DFT results

crystal & space group & functional & result \\
\hline
Ba2CoZnN & P4/mmm & LDA & unit cell volume (Z = 1) 110.1 Å³ \\
Cd4SSeTe2 & Pmm2 & PBEsol & unit cell volume 241.4 Å³; number of formula units Z 1; volume per atom 30.17 Å³ \\
Ag2CuSnS4 & I-4 & LDA & unit cell volume (Z = 2) 332.4 Å³; volume per atom 20.77 Å³ \\
AlB2-type HfB2 & P6/mmm & HSEsol & unit cell volume (Z = 1) 29.16 Å³ \\